Calculated properties

titanium trialuminide (TiAl3) [Fm-3m]; PBEsol+DMFT; linear specific heat coefficient γ: 12.532 mJ/(mol K²)
Zr3RuFe2(101) surface [P4/mmm], 9.0 Å film; PBEsol+DMFT; linear specific heat coefficient γ: 22.800 mJ/(mol K²)
IrCo2NiGa4(11-20) surface [R-3m], 6.2 Å film; PBEsol+DMFT; linear specific heat coefficient γ: 24.760 mJ/(mol K²)
CaPd2Sn2 [I4/mmm]; PBEsol+DMFT; linear specific heat coefficient γ: 6.000 mJ/(mol K²)
Fe5Co3B8 [Cm]; PBEsol+DMFT; linear specific heat coefficient γ: 133.66 mJ/(mol K²)
Rh3Co4 [R-3m]; PBEsol+DMFT; linear specific heat coefficient γ: 83.02 mJ/(mol K²)
MoVFeAl [P4mm], on the lattice of MoMnFeAl; PBEsol+DMFT; linear specific heat coefficient γ: 38.296 mJ/(mol K²)
CdVO3 [I4/mcm]; PBEsol+DMFT; linear specific heat coefficient γ: 10.710 mJ/(mol K²)
Cr3Co [Cmcm], (001) surface, 4.0 Å film; PBEsol+DMFT; linear specific heat coefficient γ: 31.504 mJ/(mol K²)
La2TiZnAs2O2 [P-4m2]; PBEsol+DMFT; linear specific heat coefficient γ: 13.216 mJ/(mol K²)
Zr2MoSe3Te3 [P3m1]; PBEsol+DMFT; linear specific heat coefficient γ: 8.073 mJ/(mol K²)
Ti6Si2BC [C2/m], +2% biaxial strain in the (001) plane; PBEsol+DMFT; linear specific heat coefficient γ: 18.48 mJ/(mol K²)
RuFeIr3, (001) slab, about 10 Å thick (on the ordered crystal's own axes); PBEsol+DMFT; linear specific heat coefficient γ: 22.125 mJ/(mol K²)
BaRhIrSn2 [I-4m2]; PBEsol+DMFT; linear specific heat coefficient γ: 4.860 mJ/(mol K²)
Pd5SnGe [P4/mmm]; PBEsol+DMFT; linear specific heat coefficient γ: 3.066 mJ/(mol K²)
vanadium ditelluride (VTe2) [P63mc], at 0.5 GPa; PBEsol+DMFT; linear specific heat coefficient γ: 15.246 mJ/(mol K²)
TiW2Al6 [C222], at 6 GPa; PBEsol+DMFT; linear specific heat coefficient γ: 19.233 mJ/(mol K²)
Pt6Ni5Si [Cmmm]; PBEsol+DMFT; linear specific heat coefficient γ: 85.15 mJ/(mol K²)
Zr3Rh2PdAl3 [P-62m]; PBEsol+DMFT; linear specific heat coefficient γ: 11.709 mJ/(mol K²)
Co2AuCu2In [P3m1], at 16 GPa; PBEsol+DMFT; linear specific heat coefficient γ: 31.002 mJ/(mol K²)
Fe2CoNiGe8 [Immm], +1.6% biaxial strain in the (010) plane; PBEsol+DMFT; linear specific heat coefficient γ: 32.18 mJ/(mol K²)
cobalt(111) surface (Co) [Fm-3m], 8.0 Å film; PBEsol+DMFT; linear specific heat coefficient γ: 12.93 mJ/(mol K²)
Ta7Pd [Pm-3]; PBEsol+DMFT; linear specific heat coefficient γ: 27.968 mJ/(mol K²)
Ta3W4Mo [Pmm2]; PBEsol+DMFT; linear specific heat coefficient γ: 14.832 mJ/(mol K²)
V4WAl [P4/mmm]; PBEsol+DMFT; linear specific heat coefficient γ: 12.222 mJ/(mol K²)
FeRu3 [I4/mmm]; PBEsol+DMFT; linear specific heat coefficient γ: 18.684 mJ/(mol K²)
Sr2CuO2Se [P4/mmm]; PBEsol+DMFT; linear specific heat coefficient γ: 5.208 mJ/(mol K²)
Zr3TiCo4Ge4 [Pm]; PBEsol+DMFT; linear specific heat coefficient γ: 27.42 mJ/(mol K²)
Ni4SnSb [P4mm]; PBEsol+DMFT; linear specific heat coefficient γ: 12.792 mJ/(mol K²)
ScTiGa [P4/nmm]; PBEsol+DMFT; linear specific heat coefficient γ: 10.917 mJ/(mol K²)
PdInSb4 [P4/mmm]; PBEsol+DMFT; linear specific heat coefficient γ: 6.408 mJ/(mol K²)
vanadium monosulfide (VS) [P-6m2]; PBEsol+DMFT; linear specific heat coefficient γ: 5.516 mJ/(mol K²)